Computed values

According to HSE06, ordered Si₀.₅Ge₀.₅O₂ (space group P222₁, no. 17) (superlattice with a 4 + 4 repeat) has a Ge–neighbour distance averaged over the 4 closest atoms of 1.732 Å.